Calculated properties

Q: What does HSE06 hybrid DFT give for Lu6Se5 [C2/m]?
A: The electronic DOS in a window of about ±0.4 eV centered on the Fermi energy is 0.452 states/eV per atom.

Q: What does LDA (VWN) give for a neutral vacant Al site in AlZn7 [Fm-3m] (32-atom simulation cell) (remark: doubtful)?
A: The electronic DOS in a window of about ±0.4 eV centered on the Fermi energy is 0.336 states/eV per atom.